{"formula": "CdCaSbI", "sg": "R-3m", "xc": "r²SCAN+rVV10", "unit-cell volume (hexagonal axes) [Å³]": 798.2, "number of atoms in the cell": 24}